First-principles data

## cubic ScTiCuZn in F-43m
DFT-r2SCAN results
volume per atom: 16.3 A^3/atom

## tetragonal carbon diselenide in P4₂/mnm
rVV10 results
volume per atom: 29.4 A^3/atom